1. Lu2 O3 Sc1 [Pmmn]: r2SCAN conventional cell volume (Z = 2) 191.4 Å³
2. Ag8 Ba1 Sr1 Zn2 [P-6m2]: HSE06 cell volume 268.0 Å³, number of formula units Z 1
3. magnesium hafnate [R-3]: r²SCAN+D3(BJ) volume of the conventional unit cell (hexagonal axes, Z = 6) 340.5 Å³
4. Cu1 Pt2 [Cmcm]: rev-vdW-DF2 conventional cell volume (12 atoms) 173.1 Å³
5. YbZn2 [Imma]: r2SCAN unit cell volume (Z = 4) 235.2 Å³
6. N5 Nb4 Ti1 [C2/m]: PET-OMat-S (machine-learned potential) cell volume (20 atoms) 215.7 Å³, volume per atom 10.79 Å³
7. Cd3 Hg3 Se5 Te1 [P3m1]: PET-MAD-S 1.6 (machine-learned potential) unit cell volume 363.3 Å³, number of formula units Z 1
8. Ag2 Cu3 Pd4 [Immm]: PET-MAD-S 1.6 (machine-learned potential) conventional cell volume (18 atoms) 259.5 Å³